First-principles data

crystal; space group; theory; result
rhombohedral Sc2SrSnO6; R3, #146; SevenNet-0 (machine-learned potential); "conventional cell volume (hexagonal axes) 399.8 Å³; number of atoms in the cell 30"
cubic cuprous bromide; Fm-3m, #225; PBEsol; conventional cell volume (Z = 4) 145.8 Å³
monoclinic ZrPdTe2S2; P2/m, #10; r²SCAN; conventional cell volume (6 atoms) 145.1 Å³
C15 HfW2; Fd-3m, #227; PBEsol; conventional cell volume (Z = 8) 429.0 Å³
Cs3Y3PuO8; R-3m; r²SCAN+U; "conventional cell volume (hexagonal axes) 889.6 Å³; number of atoms in the cell 45; volume per atom 19.77 Å³"
orthorhombic Pd6AgAl2; Fmmm, #69; HSE06; "conventional cell volume 535.2 Å³; number of atoms in the cell 36"
tetragonal Mg4HfAg; P4/mmm, #123; PBEsol; "conventional cell volume 122.1 Å³; number of atoms in the cell 6"
cubic Cr6CoRu; Pm-3, #200; PBEsol; conventional cell volume (Z = 1) 91.85 Å³